DFT results

We ran PET-OMAD-S (machine-learned potential) on TaZrN2 (#51) and found that its unit cell volume (8 atoms) is 88.07 Å³ and its volume per atom is 11.01 Å³.